ScInN2 (R-3m) by PET-OMAD-S (machine-learned potential) => incompressibility 178 GPa